Simulation summary

orthorhombic NbPtCo2 [Amm2, No. 38]
functional: LDA
magnetic moment per atom: 0.2 μ_B/atom

Heusler TiFe2Al
functional: LDA
magnetic moment per atom: 0.2 μ_B/atom
observed: TiFe2Al (phase not stated): saturation moment per atom 0.0275 μB (4.2 K)